Computed values

Q: What does HSE give for MgCa$_2$BaSi$_2$O$_8$ (#147)?
A: The net magnetic moment is 0.00 μB per formula unit.

Task: estimate the rev-vdW-DF2 result for Pb$_2$SrSbAs (#160).
Answer: total magnetic moment 0.00 μB per formula unit

Task: estimate the r2SCAN+rVV10 result for Zr$_2$Sc$_3$N$_5$ (#139).
Answer: net moment per formula unit 0.00 μB

Task: estimate the r2SCAN+rVV10 result for InCdBr$_3$ (#62).
Answer: magnetic moment 0.00 μB per formula unit

Task: estimate the HSEsol result for SrRaI$_4$ (#19).
Answer: magnetic moment per formula unit 0.00 μB

Q: What does r²SCAN give for PbCdKCs (#11)?
A: The net moment is 0.00 μB/formula unit.

Task: estimate the r²SCAN result for cadmium dolomite (MgCdC$_2$O$_6$).
Answer: net magnetic moment 0.00 μB per formula unit

Q: What does WC give for FeScSi (#189)?
A: The total magnetic moment per formula unit is 0.23 μB.

Task: estimate the HSEsol result for Os$_2$RbO$_6$ (#227).
Answer: total magnetic moment per formula unit 1.00 μB

Task: estimate the r2SCAN+rVV10 result for LiCoAs (P4/nmm).
Answer: net moment per formula unit 0.00 μB

Task: estimate the r²SCAN result for Co$_3$CrHf$_2$ (#166).
Answer: total spin moment per formula unit 5.30 μB

Task: estimate the r²SCAN result for CdZn3Be4Se8 (Pm).
Answer: total magnetization per formula unit 0.00 μB

Q: What does r²SCAN give for TiYLa (#129)?
A: The total magnetic moment is 0.67 μB per formula unit.

Task: estimate the r²SCAN result for RbGd2CuSe4 (Cmcm).
Answer: total spin moment 0.00 μB per formula unit

Q: What does GGA-PBE give for CuCo$_4$La (#187)?
A: The magnetic moment is 5.12 μB/formula unit.

Q: What does r2SCAN+rVV10 give for BiRb$_3$Cl$_6$ (#225)?
A: The magnetic moment is 0.00 μB per formula unit.

Task: estimate the r²SCAN result for In$_3$Hf$_5$N$_3$ (#160).
Answer: net magnetic moment 0.00 μB per formula unit

Task: estimate the r²SCAN result for SiP2O7 (C2).
Answer: net moment per formula unit 0.00 μB

Task: estimate the HSE result for FeMnLa$_2$O$_6$ (#148).
Answer: total magnetic moment per formula unit 7.0 μB

Q: What does r²SCAN give for AgNbO3 (I4/mcm)?
A: The total magnetic moment per formula unit is 0.00 μB.

Task: estimate the r²SCAN result for Fe$_2$Na$_3$O$_6$ (#5) (remark: the magnetic order is undecided).
Answer: total spin moment 1.00 μB per formula unit

Task: estimate the r2SCAN+rVV10 result for ScBr$_2$Cl (#12).
Answer: magnetic moment 0.00 μB per formula unit

Q: What does r2SCAN+rVV10 give for GST-124 (GeSb$_2$Te$_4$) (#160)?
A: The net moment is 0.00 μB/formula unit.

Q: What does WC give for quadruple perovskite Mn$_4$Cu$_3$CaO$_{12}$?
A: The magnetic moment per formula unit is 9.03 μB.